Li$_{8}$GeO$_{6}$ (P6$_{3}$cm)
functional: DFT-r2SCAN
u$_{rms}$ of Li along c at 298 K: 0.102 Å
u$_{rms}$,⊥c(Li, 298 K): 0.103 Å
u$_{rms}$ of Ge along c at 298 K: 0.064 Å
u$_{rms}$,⊥c(Ge, 298 K): 0.065 Å
u$_{rms}$ of O along c at 298 K: 0.080 Å
u$_{rms}$,⊥c(O, 298 K): 0.081 Å

Sc$_{2}$MnMg$_{2}$S$_{6}$ (C2/m)
functional: DFT-r2SCAN
rms displacement of Sc along the a axis at 298 K: 0.083 Å
√⟨u_b²⟩ of Sc at 298 K: 0.085 Å
u$_{rms}$ of Sc along c at 298 K: 0.091 Å
rms displacement of S along the a axis at 298 K: 0.084 Å
√⟨u_b²⟩ of S at 298 K: 0.086 Å
u$_{rms}$ of S along c at 298 K: 0.084 Å

LiLa2NbO6 (P21/c)
functional: DFT-r2SCAN
rms displacement of Nb along the a axis at 298 K: 0.069 Å
√⟨u_b²⟩ of Nb at 298 K: 0.071 Å
u$_{rms}$ of Nb along c at 298 K: 0.068 Å
rms displacement of O along the a axis at 298 K: 0.091 Å
√⟨u_b²⟩ of O at 298 K: 0.093 Å
u$_{rms}$ of O along c at 298 K: 0.091 Å

PuBr3-type neodymium bromide
functional: r2SCAN+rVV10
rms displacement of Nd along the a axis at 298 K: 0.087 Å
√⟨u_b²⟩ of Nd at 298 K: 0.133 Å
u$_{rms}$ of Nd along c at 298 K: 0.102 Å
rms displacement of Br along the a axis at 298 K: 0.115 Å
√⟨u_b²⟩ of Br at 298 K: 0.124 Å
u$_{rms}$ of Br along c at 298 K: 0.116 Å